DFT results

Compound & Space group & Functional & Result \\
\hline
PbSi$_{7}$C$_{4}$Ge$_{4}$ & P3m1 & PET-OMat-S (machine-learned potential) & unit cell volume (Z = 1) 254.2 Å³ \\
Sr$_{3}$Tm$_{2}$Si$_{5}$ & P2$_{1}$/m & r2SCAN & unit cell volume (20 atoms) 506.8 Å³ \\
SrSn3O4 & Cm & rev-vdW-DF2 & unit cell volume (16 atoms) 285.6 Å³ \\
CdCoO$_{2}$ & R-3m & r2SCAN & unit cell volume (hexagonal axes, Z = 3) 134.9 Å³ \\
TiMn$_{3}$Pd$_{12}$ & P4/mmm & r2SCAN & unit cell volume (Z = 1) 237.3 Å³ \\
LaAlTa$_{2}$O$_{8}$ & P2/m & HSE06 & unit cell volume (12 atoms) 147.1 Å³ \\
BiFeO3 & R3m & SevenNet-l3i5 (machine-learned potential) & unit cell volume (hexagonal axes) 201.1 Å³; number of atoms in the cell 15 \\
Ba2OsC2 & I4/mmm & r2SCAN & unit cell volume 286.2 Å³; number of atoms in the cell 10 \\